## Cs2TlYI6 (Fm-3m)
DFT-r2SCAN results
total magnetic moment: 0.00 μB/formula unit

## Ba8V7O22 (C2/m)
r2SCAN+U results
remark: the magnetic order is undecided
magnetic moment per formula unit: 7.00 μB

## GdSI (Pmmn)
HSEsol results
remark: other calculations of this phase find no net moment
net moment: 7.00 μB/formula unit

## Cs2Se3 (Cmc2_1)
r2SCAN+rVV10 results
net magnetic moment per formula unit: 0.00 μB

## MgHgO2 (R-3m)
DFT-HSE06 results
net magnetic moment: 0.00 μB/formula unit

## BiRuO5 (C2/c)
r2SCAN+rVV10 results
magnetic moment: 0.00 μB per formula unit

## manganese sulfide (P6_3/mmc)
MS2 results
remark: not the ground state
magnetic moment per formula unit: 4.69 μB

## BaSbO2Cl (Cmcm)
r2SCAN+rVV10 results
net magnetic moment: 0.00 μB/formula unit